First-principles data

1. Ga1 In1 Sc1 Y1 (F4̄3m): SOGGA lowest zone-centre optic mode frequency (negative when imaginary) 141.3 cm-1